Simulation summary

Task: estimate the PBEsol result for cubic CdReSr2O6 [Fm-3m, no. 225] (remark: another spin order may be lower).
Answer: magnetic moment 1.0 μB/formula unit

Q: What does HSE06 give for trigonal Mn2CaP2 [P-3m1, no. 164] (remark: other calculations of this phase find no net moment)?
A: The magnetic moment is 10.00 μB/formula unit.

Task: estimate the r2SCAN result for tetragonal IrCa2 [I4/mcm, no. 140].
Answer: magnetic moment 0.00 μB/formula unit

Q: What does r2SCAN give for rhombohedral NbScMg2O6 [R3, no. 146]?
A: The magnetic moment is 0.00 μB/formula unit.

Q: What does r2SCAN give for Os2Hg2O7 pyrochlore?
A: The magnetic moment is 0.00 μB/formula unit.

Task: estimate the MGGAC result for rhombohedral AlCr2ScO6 [R3, no. 146].
Answer: magnetic moment 6.00 μB/formula unit

Task: estimate the PBEsol result for orthorhombic Ni3Fe3C [Pbcm, no. 57].
Answer: magnetic moment 0.00 μB/formula unit

Task: estimate the r2SCAN+U result for monoclinic CoMg5O6 [C2/m, no. 12].
Answer: magnetic moment 0.00 μB/formula unit

Q: What does PBE give for tetragonal VLi5P2O9 [I4/mcm, no. 140] (remark: another spin order may be lower)?
A: The magnetic moment is 2.00 μB/formula unit.

Q: What does r2SCAN+rVV10 give for trigonal MoHfS2Te2 [P-3m1, no. 164] (remark: doubtful: it relaxed to a cell whose proportions differ from the given one's by over 8%)?
A: The magnetic moment is 0.00 μB/formula unit.

Task: estimate the HSE06 result for Ba2ZnS2F2 [P-4m2].
Answer: magnetic moment 0.00 μB/formula unit

Q: What does r2SCAN give for cubic CaSrBa2 [Fm-3m, no. 225]?
A: The magnetic moment is 0.00 μB/formula unit.